Ca3PN [Pm-3m]
functional: HSE06 with spin-orbit coupling, on the junction's k-mesh
calculated band gap of the junction's crystal, with spin-orbit coupling: 1.61 eV